## Sr-Pt-Zn-Ga compound SrPtZnGa in R3m
GGA-PBEsol results
volume of the conventional unit cell (hexagonal axes): 267.0 Å³
number of formula units Z: 3

## La-Pt-Bi compound La5Pt2Bi in I4/mcm
GGA-PBE results
cell volume: 977.9 Å³
number of atoms in the cell: 32
volume per atom: 30.56 Å³

## MnN4PZn2 in I-42m
r²SCAN results
cell volume (16 atoms): 171.0 Å³

## CaCl2F8 in P4/mcc
r²SCAN results
cell volume (22 atoms): 345.0 Å³

## CsF6I in R-3
r²SCAN results
volume of the conventional unit cell (hexagonal axes): 454.3 Å³
number of formula units Z: 3
volume per atom: 18.93 Å³

## Ca4Sb3 in I-43d
r²SCAN+rVV10 results
cell volume V (Z = 4): 837.5 Å³

## zinc-blende InSb in F-43m
DFT-LDA results
cell volume (Z = 4): 270.1 Å³
volume per atom: 33.76 Å³

## Al2B2Na2O7 in P-31c
r²SCAN results
cell volume (26 atoms): 306.5 Å³
volume per atom: 11.79 Å³